First-principles data

NaSc(SeO3)2 in Pnma | r2SCAN0 | unit cell volume (40 atoms) 564.0 Å³
CsNaOsO₄ in I-4, No. 82 | PET-OMat-S (machine-learned potential) | unit cell volume (14 atoms) 343.8 Å³
Ag₂CuIn in P3m1, No. 156 | RPBE | unit cell volume (4 atoms) 75.60 Å³
KAuCdPo₂ in I-4m2, No. 119 | r2SCAN+rVV10 | unit cell volume 315.1 Å³ | number of atoms in the cell 10 | volume per atom 31.51 Å³